Calculated properties

crystal  space group  functional  result
Gd2Co2SiGe5  Amm2  MACE-MPA-0 (machine-learned potential)  unit cell volume 352.5 Å³; number of formula units Z 2
FePt  R-3m  DFT (PBEsol)  unit cell volume (hexagonal axes, Z = 3) 81.07 Å³